DFT results

Y2Se2Te (Immm) | DFT-PBEsol | volume of the conventional unit cell: 308.6 Å³ | number of formula units Z: 2 | volume per atom: 30.86 Å³
CsKMg2SbAs (Imm2) | DFT-PBEsol | volume of the conventional unit cell: 756.3 Å³ | number of atoms in the cell: 24
FeAlO3 (R3c) | DFT-r2SCAN | unit cell volume (hexagonal axes, Z = 6): 276.3 Å³ | volume per atom: 9.210 Å³
AsHg3O5 (P2_1/c, #14) | DFT-r2SCAN | unit cell volume: 573.8 Å³ | number of formula units Z: 4
Sc4GeSe3 (Fmmm) | DFT-PBEsol | conventional cell volume (Z = 4): 635.3 Å³
CN4Ti5 (R-3m, #166) | DFT-r2SCAN | volume of the conventional unit cell (hexagonal axes): 288.3 Å³ | number of atoms in the cell: 30
lutetium iridium phosphide LuIr2P2 (I4/mmm, #139) | DFT-r2SCAN | unit cell volume: 152.1 Å³ | number of formula units Z: 2
W2B (ditungsten boride) (I4/mcm, #140) | DFT-r2SCAN | unit cell volume (Z = 4): 147.6 Å³
Ba2NiPdO5 (P1) | r2SCAN+U | volume of the conventional unit cell: 287.8 Å³ | number of atoms in the cell: 18
thorium aluminum germanide ThAlGe (Cmcm, #63) | DFT-r2SCAN | conventional cell volume (Z = 4): 266.9 Å³ | volume per atom: 22.24 Å³
B3Ba6S12Sb (P2_1/c, #14) | B3LYP (remark: it relaxed far from the starting structure) | unit-cell volume (88 atoms): 2453 Å³
Ca2Mo2O12Ra3Sr (P-4m2, #115) | DFT-r2SCAN | unit cell volume (20 atoms): 299.6 Å³